[DFT (r2SCAN)] monoclinic CsCo₃O₆ (No. 12): volume of the conventional unit cell = 286.4 Å³, number of formula units Z = 2
[DFT-PBE] B2 ruthenium aluminide (No. 221): volume of the conventional unit cell = 27.19 Å³, number of atoms in the cell = 2
[r2SCAN+rVV10] orthorhombic Ti₆W₃NiPd₂ (No. 71): volume of the conventional unit cell (Z = 2) = 360.6 Å³
[GFN1-xTB (tight binding)] tetragonal Al₄NPAs₂ (No. 82): volume of the conventional unit cell = 298.0 Å³, number of atoms in the cell = 16
[PET-OMat-S (machine-learned potential)] monoclinic ZnIn₂Se₃S (No. 8): volume of the conventional unit cell (Z = 2) = 384.7 Å³, volume per atom = 27.48 Å³
[r2SCAN+rVV10] tetragonal Ca₂YF₇ (No. 139): volume of the conventional unit cell = 240.2 Å³, number of formula units Z = 2
[mBEEF] InVO4 (Pnc2): volume of the conventional unit cell (Z = 2) = 138.7 Å³
[DFT-PBEsol] CdAl2Se2S2 (C2): volume of the conventional unit cell (14 atoms) = 331.1 Å³